DFT-r2SCAN gives a (11-20)-oriented Cd4ZnS4Te surface in R3m, No. 160 (film thickness 4.1 Å) an E_vac − E_CBM of 3.52 eV.